Simulation summary

r2SCAN predicts that Nb3Mo2Au (P4/mmm) has an electric field gradient (EFG) Vzz at molybdenum nuclei of 1.94 ×10²¹ V/m², an EFG asymmetry (Mo) of 0.00, a size of the Mo NMR quadrupolar coupling CQ of 1.03 MHz and a highest nuclear quadrupole resonance frequency of molybdenum of 0.310 MHz.

r²SCAN+rVV10 predicts that USe2Br2 (C2/m) has an electric field gradient (EFG) Vzz at bromine nuclei of -10.3 ×10²¹ V/m², an EFG asymmetry (Br) of 0.72, a size of the Br NMR quadrupolar coupling CQ of 76.8 MHz and a highest nuclear quadrupole resonance frequency of bromine of 41.6 MHz.